Computed values

Q: What does r²SCAN give for melt-quenched amorphous Fe–Co–B–P (64 at.% Fe, 18 at.% Co, 10 at.% B and 8 at.% P) (remark: a learned potential made the glass; this method failed its lab check)?
A: The κph at 300 K is 0.92 W m-1 K-1.

Task: estimate the r²SCAN result for amorphous Co71Ta18Si11 (remark: a learned potential made the glass; this method failed its lab check).
Answer: κph at 300 K 0.64 W m-1 K-1